Simulation summary

crystal  symmetry  functional  remark  result
FeLa$_{2}$MgSe$_{6}$  R$\bar{3}$  MACE-MPA-0 (machine-learned potential)  -  unit-cell volume (hexagonal axes) 718.4 Å³; number of formula units Z 3
rhombohedral ZnIn2S4  R3m  LDA  -  unit-cell volume (hexagonal axes, Z = 3) 462.1 Å³; volume per atom 22.00 Å³
At$_{3}$Ga  C2/m  BEEF-vdW  -  unit-cell volume 722.9 Å³; number of atoms in the cell 16; volume per atom 45.18 Å³
YInGa2  P4/mmm  r2SCAN  -  unit-cell volume 84.12 Å³; number of atoms in the cell 4
O$_{4}$SiSn  F$\bar{4}$3m  MACE-MPA-0 (machine-learned potential)  -  unit-cell volume 550.3 Å³; number of atoms in the cell 24; volume per atom 22.93 Å³
V2GaC  P63/mmc  rMS-RPBEl  -  unit-cell volume 94.91 Å³; number of formula units Z 2; volume per atom 11.86 Å³
Ba$_{5}$Ga$_{5}$Si  P$\bar{6}$m2  N12  -  unit-cell volume (Z = 1) 313.9 Å³
LiMnPdSn  F$\bar{4}$3m  PBE  -  unit-cell volume (16 atoms) 257.8 Å³
AsMnV  P4/nmm  PBEsol  -  unit-cell volume (Z = 2) 81.75 Å³
PdPt$_{8}$Sr$_{3}$  R$\bar{3}$m  r2SCAN  -  unit-cell volume (hexagonal axes) 694.8 Å³; number of formula units Z 3; volume per atom 19.30 Å³
Fe$_{12}$Nd$_{2}$P$_{7}$  P$\bar{6}$  r2SCAN  -  unit-cell volume 277.0 Å³; number of formula units Z 1; volume per atom 13.19 Å³
Fe(HF2)F2  C2/c  r²SCAN+U+rVV10  -  unit-cell volume (24 atoms) 253.9 Å³
AlBaCuSi$_{2}$  I$\bar{4}$m2  r2SCAN  -  unit-cell volume (Z = 2) 198.4 Å³
C$_{5}$Si$_{3}$TiW  P3m1  r²SCAN+D3(BJ)-ATM+SOC  -  unit-cell volume 113.3 Å³; number of formula units Z 1
TaZn$_{3}$  Pm$\bar{3}$m  r2SCAN  -  unit-cell volume (Z = 1) 58.70 Å³
F$_{13}$O$_{2}$V$_{3}$  C2  r²SCAN+U+rVV10  -  unit-cell volume (36 atoms) 535.3 Å³
S$_{2}$ScZr  P6$_{3}$/mmc  r2SCAN  -  unit-cell volume 143.2 Å³; number of atoms in the cell 8
Pb2MnTeO6  Fm-3m  HSE06  not the ground state  unit-cell volume 530.1 Å³; number of atoms in the cell 40
ScRhCuGa  F-43m  r2SCAN  -  unit-cell volume (16 atoms) 237.0 Å³
CuNi$_{5}$Ti$_{4}$  P4/mmm  r2SCAN  -  unit-cell volume 128.2 Å³; number of atoms in the cell 10
B$_{5}$GaIn$_{2}$N$_{8}$  Pm  r2SCAN  -  unit-cell volume 148.3 Å³; number of atoms in the cell 16; volume per atom 9.269 Å³
Lu$_{2}$NbO$_{8}$Ta  P2  r2SCAN  -  unit-cell volume 142.5 Å³; number of formula units Z 1
NbPtSe2Te2  Pm  rev-vdW-DF2  -  unit-cell volume 149.7 Å³; number of formula units Z 1
gallium(III) antimonide  -  TPSS  -  unit-cell volume (Z = 4) 235.5 Å³